RbCuGeF₆ (#149) by PET-MAD-S 1.6 (machine-learned potential) => volume of the conventional unit cell 152.9 Å³, number of formula units Z 1, volume per atom 16.99 Å³
K₃Sr₂Ca₂Bi₃F₂₀ (#65) by r2SCAN meta-GGA => volume of the conventional unit cell 937.2 Å³, number of formula units Z 2
SrSnSeO6 (P312) by SevenNet-0+D3(BJ) (machine-learned potential) => volume of the conventional unit cell 125.3 Å³, number of atoms in the cell 9
YZrSnC (#187) by r2SCAN meta-GGA => volume of the conventional unit cell 159.8 Å³, number of formula units Z 2
rhombohedral perovskite KNbO₃ by DFT (PBE) => volume of the conventional unit cell (hexagonal axes, Z = 3) 200.5 Å³
Cu₂Al₂SSe₃ (#5) by DFT (PBEsol) => volume of the conventional unit cell 327.4 Å³, number of atoms in the cell 16
MgSi₄ (#87) by r2SCAN meta-GGA => volume of the conventional unit cell (10 atoms) 156.2 Å³, volume per atom 15.62 Å³
Ti₂MoRu (#225) by mBEEF => volume of the conventional unit cell (16 atoms) 237.4 Å³, volume per atom 14.84 Å³
Pt₆Ta₂Si (#174) by PET-OMAD-S (machine-learned potential) => volume of the conventional unit cell 138.3 Å³, number of formula units Z 1
In₄SbP₃ (#215) by PBE+D3 => volume of the conventional unit cell 228.6 Å³, number of atoms in the cell 8, volume per atom 28.58 Å³
Ba4Ru2TaNbO12 (I4/mmm) by DFT (PBEsol) => volume of the conventional unit cell 523.6 Å³, number of formula units Z 2
TaWB₂ (#38) by r2SCAN meta-GGA => volume of the conventional unit cell 86.08 Å³, number of formula units Z 2, volume per atom 10.76 Å³
In (#225) by DFT-LDA => volume of the conventional unit cell (4 atoms) 99.39 Å³
NiPS₃ (#12) by PBE+D3(BJ) (remark: not the ground state) => volume of the conventional unit cell 353.8 Å³, number of atoms in the cell 20
VCr₂C (#63) by r2SCAN meta-GGA => volume of the conventional unit cell (Z = 4) 157.8 Å³
Sn₂Ta₂O₇ (#122) by HSE06 hybrid DFT => volume of the conventional unit cell 600.6 Å³, number of formula units Z 4
In2TeS (Fmmm) by DFT (PBEsol) => volume of the conventional unit cell (32 atoms) 897.8 Å³
Sc₅AsSe₄ (#71) by r2SCAN meta-GGA => volume of the conventional unit cell 408.0 Å³, number of atoms in the cell 20
PbTiO3 (R32) by DFT (PBE) => volume of the conventional unit cell (hexagonal axes, Z = 6) 418.2 Å³
Ru2RhNiAl4 (Pmm2) by HSE06 hybrid DFT => volume of the conventional unit cell 102.5 Å³, number of formula units Z 1
Ra₂LaHg₂Zn (#123) by r2SCAN meta-GGA => volume of the conventional unit cell (6 atoms) 208.7 Å³, volume per atom 34.78 Å³
Cd₂BeO₃ (#29) by r2SCAN meta-GGA => volume of the conventional unit cell 531.8 Å³, number of atoms in the cell 48
HgInIBr₄ (#12) by r²SCAN+rVV10 => volume of the conventional unit cell 1177 Å³, number of formula units Z 4
LuMn6Ge6 (P6/mmm) by r2SCAN meta-GGA => volume of the conventional unit cell 186.5 Å³, number of atoms in the cell 13, volume per atom 14.35 Å³
NaNbO₃ (#38) by DFT (PBEsol) => volume of the conventional unit cell (10 atoms) 123.5 Å³
WTa5C6 (C222) by DFT (PBEsol) => volume of the conventional unit cell (Z = 2) 325.1 Å³, volume per atom 13.55 Å³
3R-NbS2 (R3m) by vdW-DF-cx => volume of the conventional unit cell (hexagonal axes, 9 atoms) 169.9 Å³
Ni₂AuGa (#123) by r2SCAN meta-GGA => volume of the conventional unit cell 51.69 Å³, number of formula units Z 1, volume per atom 12.92 Å³
Nb₂Pb (#139) by SevenNet-0 (machine-learned potential) => volume of the conventional unit cell 122.0 Å³, number of atoms in the cell 6
Pd₄SnSb₃ (#44) by r2SCAN meta-GGA => volume of the conventional unit cell 326.9 Å³, number of formula units Z 2, volume per atom 20.43 Å³
GaAl₂Sb₃ (#31) by r²SCAN+rVV10 => volume of the conventional unit cell (12 atoms) 347.4 Å³
wurtzite CuCl by PBE+D3(BJ) => volume of the conventional unit cell 76.47 Å³, number of formula units Z 2